Simulation summary

With r²SCAN, we obtain for the (0001) surface of RuB in P-6m2 (ending in half a plane of B over Ru) a γ<sub>surf</sub> of 3.94 J m-2.
With r²SCAN, we obtain for Ca<sub>2</sub>Pd<sub>3</sub>GaGe<sub>4</sub> in P-4m2 a Poisson coefficient of 0.39, a theoretical density of 6.68 g/cm3 and a bulk modulus of 89.7 GPa.